Calculated properties

According to a learned potential, harmonic, on a structure that the potential relaxed and DFT didn't, Rb2Te9 in C2 has a ratio of the lowest phonon gap's upper edge to its lower (1 if there is no gap) by a learned potential of 1.06, a zero-point energy by a learned potential of 15.3 meV per atom and a vibrational entropy at 298 K by a learned potential of 565 J/(mol K). At the PBEsol level, TiTaNbC₃ in I4mm, tetragonal shows a lowest optical phonon at the zone centre (negative if imaginary) of 165.0 cm⁻¹, a mean linear thermal expansion coefficient at 300 K of 5.333 10⁻⁶/K, a mean Grüneisen parameter at 300 K of 1.764, a heat capacity at constant pressure at 300 K of 109.80 J/(mol K) and an entropy at 298.15 K of 103.26 J/(mol K).